Calculated properties

According to DFT-r2SCAN, La3Ag3Al2 (Cmcm) has a volume of the conventional unit cell (Z = 4) of 817.3 Å³. At the DFT-r2SCAN level, CaPoO3 (Pnma, #62) shows a volume of the conventional unit cell (Z = 4) of 293.0 Å³. At the SevenNet-0 (machine-learned potential) level, Sn2GeSe3 (C2/c, #15) shows a volume of the conventional unit cell of 639.6 Å³ and a number of atoms in the cell of 24. At the r²SCAN+rVV10 level, PdTeBr (P42/mmc) shows a volume of the conventional unit cell of 319.1 Å³ and a number of atoms in the cell of 12. At the r²SCAN+rVV10 level, MnNb2Se6 (C2/m, #12) (remark: not the ground state) shows a volume of the conventional unit cell of 401.2 Å³, a number of formula units Z of 2 and a volume per atom of 22.29 Å³. According to PET-MAD-S 1.6 (machine-learned potential), ZrSi2C3 (Imm2, #44) has a volume of the conventional unit cell of 144.9 Å³ and a number of formula units Z of 2. At the DFT-r2SCAN level, FeCoB2 (P2_1/m, #11) shows a volume of the conventional unit cell of 62.56 Å³ and a number of atoms in the cell of 8. According to DFT-PBEsol, La2Y2Sc3AlO12 (P-4, #81) has a volume of the conventional unit cell (20 atoms) of 240.2 Å³. According to r²SCAN+rVV10, Sn3Sb2Se6 (P-3, #147) has a volume of the conventional unit cell (11 atoms) of 320.9 Å³. According to DFT-r2SCAN, Sr2CdZn3P4 (Pm, #6) has a volume of the conventional unit cell (10 atoms) of 214.0 Å³. According to PET-OMAD-S (machine-learned potential), Mg6As2PBr3 (R32, #155) has a volume of the conventional unit cell (hexagonal axes) of 905.6 Å³, a number of formula units Z of 3 and a volume per atom of 25.15 Å³. According to DFT-r2SCAN, LaMgCu17 (R3m, #160) has a volume of the conventional unit cell (hexagonal axes) of 764.4 Å³, a number of formula units Z of 3 and a volume per atom of 13.41 Å³. At the DFT-r2SCAN level, pyrochlore In2Ru2O7 shows a volume of the conventional unit cell (88 atoms) of 997.0 Å³ and a volume per atom of 11.33 Å³. At the DFT-r2SCAN level, Pt3In2 (P6_3/mmc, #194) shows a volume of the conventional unit cell of 377.2 Å³ and a number of formula units Z of 4. According to DFT (LDA), PdTeSe (P3m1, #156) has a volume of the conventional unit cell (3 atoms) of 62.91 Å³. At the HISS level, Sc2InO (R-3m, #166) shows a volume of the conventional unit cell (hexagonal axes) of 199.1 Å³ and a number of atoms in the cell of 12. At the EAM (force field) level, 4H-Ag shows a volume of the conventional unit cell of 68.41 Å³ and a number of atoms in the cell of 4. At the DFT-HSE06 level, Pb3MgSe4 (R-3m, #166) shows a volume of the conventional unit cell (hexagonal axes, 24 atoms) of 649.3 Å³. At the DFT-PBE level, cubic Laves phase MgCu2 shows a volume of the conventional unit cell of 349.2 Å³ and a number of formula units Z of 8. At the DFT-r2SCAN level, orthorhombic InS (Pnnm, #58) shows a volume of the conventional unit cell (Z = 4) of 199.0 Å³ and a volume per atom of 24.87 Å³. According to DFT (LDA), RbBaSbCl6 (P312, #149) (remark: doubtful: it relaxed to a cell whose proportions differ from the given one's by over 8%) has a volume of the conventional unit cell (Z = 1) of 296.5 Å³. At the DFT-PBEsol level, HgCu (R-3m) shows a volume of the conventional unit cell (hexagonal axes) of 94.35 Å³ and a number of atoms in the cell of 6. According to DFT-r2SCAN, Ba2CoLiN (P4/mmm, #123) has a volume of the conventional unit cell of 121.3 Å³, a number of formula units Z of 1 and a volume per atom of 24.27 Å³. According to r²SCAN+SOC, Au4Sc (I4/m, #87) has a volume of the conventional unit cell (Z = 2) of 175.5 Å³.